Calculations on HfO8TiZr2 [P-42m] with SevenNet-l3i5 (machine-learned potential) yield a cell volume (12 atoms) of 133.9 Å³.
Calculations on Cr2Li5Ni5O12 [C2] with PBE+U yield a unit-cell volume (48 atoms) of 428.2 Å³.